[r²SCAN] PtAg₅ [Cmmm]: bulk modulus B0 = 123 GPa
[r2SCAN with HSE06 band edges] SrSnS₃ [Pnma], Sn_S, Wyckoff 4c, x = 0.47, y = 0.25, z = 0.1, in the chemical potential limit that most favors the defect (remark: further charges may be stable): defect formation energy ΔHD,q (q = +4, EF = EV) = -0.67 eV, defect formation energy ΔHD,q (q = +3, EF = EV) = 0.06 eV, defect formation energy ΔHD,q (q = +2, EF = EV) = 0.71 eV, defect formation energy ΔHD,q (q = +1, EF = EV) = 1.62 eV, defect formation energy ΔHD,q (q = -1, EF = EV) = 4.24 eV
[r2SCAN, against HSE06's band edges] hexagonal La2O3 [P-3m1], interstitial Br: donor energy level below the bottom of the conduction band = 2.57 eV, acceptor ionization energy = 2.87 eV, min(ET − EV, EC − ET) for the deepest defect level = 2.57 eV
[TASK] GeSi5 [I-4m2], -1% uniaxial strain along [110]: computed lowest direct band-gap energy E_dir = 0.984 eV